Computed values

the Bethe-Salpeter equation (on r²SCAN's bands, from HSE06's gap) gives CaLaAlO4 (space group I4mm) (gap: HSE06) an excitation energy of the lowest bright exciton (using the HSE06 band gap) of 4.44 eV.